First-principles data

* Heusler Co₂VSi: PBE calculated energy band gap 0.00 eV
* Al2PAs (P-4m2), +2% biaxial strain in the (001) plane: HSE06@PBE calculated energy band gap 1.91 eV
* La₂Pt₂Al (P4/mbm, no. 127): r2SCAN calculated energy band gap 0.00 eV
* O3-NaScO₂, under 2 GPa: HSEsol calculated energy band gap 5.80 eV
* YCuSn (P6₃mc, no. 186): r2SCAN calculated energy band gap 0.00 eV
* TlTeO3F3 (R3), start: HSE06: GW (G0W0@HSE06) calculated energy band gap 3.43 eV
* cubic perovskite lithium barium fluoride, uniaxial [001] strain of +2%: HSE06@PBE calculated energy band gap 8.73 eV; vs expt.: unstrained LiBaF3 (Pm-3m): band gap 9.8 eV
* barium diselenide (C2/c, no. 15): GW (G0W0@HSE06) calculated energy band gap 2.45 eV
* iodine trichloride (P1̄, no. 2): HSE06 calculated energy band gap 2.49 eV
* Be2AlAsSe2 (Imm2): HSE06 calculated energy band gap 2.42 eV
* Li₇Rh (Fmm2, no. 42): r2SCAN calculated energy band gap 0.00 eV
* fluorite-type strontium fluoride, (110) in-plane biaxial strain of +1.5%, no out-of-plane cell relaxation: WC calculated energy band gap 6.81 eV
* bismuth antimonide (Imm2, no. 44): HSE06 calculated energy band gap 0.00 eV
* Ga2InP3 (I-4m2): HSE06@PBE calculated energy band gap 2.01 eV
* BaBeB₂O₅ (P2₁, no. 4): HSE06 calculated energy band gap 3.92 eV
* LiMg₂TcN₄ (Pmn2₁, no. 31): HSE06 calculated energy band gap 3.18 eV
* Mg₃Si₂Te₆ (P3̄1c, no. 163): an optimally tuned hybrid with spin-orbit coupling calculated energy band gap 2.20 eV
* D022 VAl3 (I4/mmm), at 12 GPa: PBEsol calculated energy band gap 0.00 eV
* PdS (P63/mmc): PBE calculated energy band gap 0.00 eV; vs expt.: PdS (P42/m): band gap 1.6 eV (approximate, n-type)
* InGaP₂(112̄0) slab (P3m1, no. 156), 4.0-Å-thick slab: PBE calculated energy band gap 1.93 eV; vs expt.: bulk Ga0.5In0.5P (alloy, F-43m): band gap 1.98 eV
* CsAu₃S₂ (P3̄m1, no. 164): r2SCAN calculated energy band gap 2.38 eV
* Ir2Pt7B (R3m): r2SCANh calculated energy band gap 0.00 eV
* rock-salt lithium bromide, under 15 GPa: GW (G0W0@PBE) calculated energy band gap 7.64 eV; vs expt.: LiBr (Fm-3m) at ambient pressure: band gap 7.9 eV
* Ga₂Al₃NP₄ (Cm, no. 8): revPBE+D3 calculated energy band gap 1.15 eV